Computed values

2H delafossite CuYO<sub>2</sub>, point defect Zr<sub>Y</sub> / r²SCAN with HSE06 band edges / FWHM at 300 K of the luminescence from hole capture by a centre of charge -1 0.53 eV
WV<sub>2</sub>Se<sub>6</sub> (C2/m, #12) / r²SCAN+rVV10 / stiffness matrix element C<sub>46</sub> 19.0 GPa
AgAuGeO2 (C2/c), on the lattice of AgAuSnO2 / DFT-PBEsol (remark: doubtful) / reciprocal of the direction-averaged inverse hole effective mass 0.518 m_0
AuPt<sub>5</sub>Ba<sub>2</sub> (P2/m, #10) / DFT (r2SCAN) / magnetic moment per atom 0.0 μB/atom